{"compound": "K2Po5", "space_group": "C2/m", "method": "r2SCAN+rVV10", "K 3p orbital occupancy per atom": 6.0, "band center ε_3p − EF of occupied K states [eV]": -14.66, "Po 6p orbital occupancy per atom": 4.3, "band center ε_6p − EF of occupied Po states [eV]": -2.44}
{"compound": "MgSe2O5", "space_group": "Pbcn", "method": "GW (G₀W₀@r2SCAN)", "calculated band gap [eV]": 5.50}